When SrCaNi(PO4)2 (P-1) is calculated with r2SCAN+U, the volume of the unit cell (26 atoms) is 324.2 Å³. We ran PET-MAD-S 1.6 (machine-learned potential) on Na3Ba2CaP2As (Amm2) and found that its volume of the unit cell is 485.2 Å³ and its number of formula units Z is 2.